* CsRbBr$_6$ [P2$_1$]: an independent-particle absorption spectrum (r2SCAN, shifted to HSE06's gap) birefringence Δn at 589 nm 1.079, optical constant n at 589 nm 2.19, calculated absorption onset relative to the band gap 0.20 eV
* SnSbSF3 [P1]: an independent-particle absorption spectrum (r2SCAN, shifted to HSE06's gap) birefringence Δn at 589 nm 0.222, optical constant n at 589 nm 2.17, calculated absorption onset relative to the band gap 0.11 eV
* W$_2$Sb$_3$O$_9$(BO$_3$) [P1]: an independent-particle absorption spectrum (r2SCAN, shifted to HSE06's gap) birefringence Δn at 589 nm 0.093, optical constant n at 589 nm 2.16, calculated absorption onset relative to the band gap 0.43 eV
* Hg$_3$GaSn$_2$F$_9$ [P$\bar{1}$]: an independent-particle absorption spectrum (r2SCAN, shifted to HSE06's gap) birefringence Δn at 589 nm 0.919, optical constant n at 589 nm 2.26, calculated absorption onset relative to the band gap 0.51 eV
* Rb$_2$CuTaS$_4$ [Fddd]: an independent-particle absorption spectrum (r2SCAN+rVV10, shifted to HSE06's gap) birefringence Δn at 589 nm 0.227, optical constant n at 589 nm 2.26, calculated absorption onset relative to the band gap 0.35 eV
* MgTi$_2$O$_2$(AsO$_4$)$_2$ [P2$_1$/c]: an independent-particle absorption spectrum (r2SCAN, shifted to HSE06's gap) birefringence Δn at 589 nm 0.171, optical constant n at 589 nm 1.92, calculated absorption onset relative to the band gap 0.12 eV
* BaGeN2 [Cmce]: an independent-particle absorption spectrum (r2SCAN, shifted to HSE06's gap) birefringence Δn at 589 nm 0.021, optical constant n at 589 nm 2.33, calculated absorption onset relative to the band gap 0.43 eV
* As$_2$P$_2$S$_4$ [C2/c]: an independent-particle absorption spectrum (r2SCAN, shifted to HSE06's gap) birefringence Δn at 589 nm 0.046, optical constant n at 589 nm 2.55, calculated absorption onset relative to the band gap 0.17 eV